Simulation summary

[MACE-MPA-0 (machine-learned potential)] Sr₂TaNbN₂O₄ (I4, #79): cell volume = 272.5 Å³, number of formula units Z = 2, volume per atom = 13.62 Å³